First-principles data

compound, space group, system, method, harmonic heat capacity at 298 K by r2SCAN [J/(mol K)]
Bi₂MoO₆, P2₁, -, "r2SCAN+rVV10, harmonic, at constant volume", 179.1
NbNiSi, Pnma, element: Ni, "r2SCAN, harmonic, at constant volume", 65.4
PdSbAs, Pmn2₁, -, "r2SCAN+rVV10, harmonic, at constant volume", 71.1
Ca2Ru2Al2B, I4/mmm, -, "r2SCAN+rVV10, harmonic, at constant volume", 151.2